zinc-blende SiGe (space group F-43m) / GGA-PBEsol / unit cell volume 169.9 Å³ / number of atoms in the cell 8
oxygen difluoride (space group Fm-3m) / vdW-DF-cx / unit cell volume 119.5 Å³ / number of formula units Z 4